{"compound": "SrCaLa2Ru", "space_group": "P4/mmm", "method": "r2SCAN", "energy above hull (E_hull) [meV/atom]": 58, "atomisation energy per atom [eV/atom]": 3.74, "volumetric mass density [g/cm³]": 4.58}
{"compound": "NiUCl6", "space_group": "C2/m", "method": "r2SCAN+U+rVV10", "energy above hull (E_hull) [meV/atom]": 79, "volumetric mass density [g/cm³]": 4.19, "ΔEf with SOC [eV/atom]": -1.634}
{"compound": "monoclinic ErK₂PmTe₄", "space_group": "P2/m", "method": "r2SCAN+rVV10", "remark": "4f levels left out", "energy above hull (E_hull) [meV/atom]": 3, "volumetric mass density [g/cm³]": 5.29, "ΔEf with SOC [eV/atom]": -1.638}
{"compound": "hexagonal AlGd₃MgS₇", "space_group": "P6₃", "method": "r2SCAN", "energy above hull (E_hull) [meV/atom]": 10, "atomisation energy per atom [eV/atom]": 5.19, "volumetric mass density [g/cm³]": 4.86}
{"compound": "orthorhombic AuCs₃Sn₄", "space_group": "Pmmn", "method": "r2SCAN", "energy above hull (E_hull) [meV/atom]": 0.0, "atomisation energy per atom [eV/atom]": 2.74, "volumetric mass density [g/cm³]": 5.07, "ΔEf with SOC [eV/atom]": -0.425}
{"compound": "monoclinic AgCuSe₃Zr", "space_group": "P2₁/m", "method": "r2SCAN", "energy above hull (E_hull) [meV/atom]": 24, "atomisation energy per atom [eV/atom]": 4.19, "volumetric mass density [g/cm³]": 6.32}
{"compound": "hexagonal CMgN₂", "space_group": "P6₃/mmc", "method": "r2SCAN", "energy above hull (E_hull) [meV/atom]": 0.0, "atomisation energy per atom [eV/atom]": 5.48, "volumetric mass density [g/cm³]": 2.46}
{"compound": "RbCo2CrCl8", "space_group": "R-3", "method": "r2SCAN+U+rVV10", "energy above hull (E_hull) [meV/atom]": 74, "volumetric mass density [g/cm³]": 3.11}